Simulation summary

Calculations on C17H20F2N4O3S (space group P1) with r²SCAN+rVV10 yield a shear modulus of 7.3 GPa, a Young's modulus E of 18.8 GPa, a Poisson's ratio of 0.29, a crystallographic density D_x of 1.60 g/cm3, an incompressibility K of 13.0 GPa and a universal anisotropy of 4.2.

With DFT-HSE06, we obtain for Rb2PbIn2O6 (space group C2/m) a computed VBM–CBM gap of 3.1 eV.

With GAM, we obtain for CsRbAuBi (space group Ama2) (remark: doubtful) an ε_∞ (isotropic average) of 8.543 and a static refractive index n(0) averaged over directions of 2.923.

Calculations on double perovskite Ba2CoMoO6 with r²SCAN+U yield a bulk modulus B of 140 GPa.